Calculated properties

crystal & space group & functional & result \\
\hline
monoclinic MgSnO2 & Pm, no. 6 & PET-MAD-S 1.6+D3(BJ) (machine-learned potential) & unit-cell volume 206.3 Å³; number of formula units Z 3 \\
rhombohedral Zr3O & R-3c, no. 167 & r²SCAN & volume of the conventional unit cell (hexagonal axes) 431.0 Å³; number of formula units Z 6 \\
orthorhombic NpCmPo6 & Amm2, no. 38 & r2SCAN+rVV10 & cell volume (16 atoms) 543.4 Å³ \\
monoclinic Mg3CdTeSe3 & Cm, no. 8 & r2SCAN+rVV10 & volume of the conventional unit cell 450.9 Å³; number of formula units Z 2 \\
CaOsFeP2 & I-4m2 & LDA & cell volume 145.9 Å³; number of atoms in the cell 10 \\
tetragonal Mg5Si3 & P4/ncc, no. 130 & r²SCAN & volume of the unit cell 618.9 Å³; number of formula units Z 4 \\
2H-LiNbS2 & - & PBEsol & unit cell volume (Z = 2) 122.8 Å³ \\
orthorhombic LuYIn2O6 & Imm2, no. 44 & r2SCAN+D3(BJ) & unit cell volume (Z = 2) 262.1 Å³ \\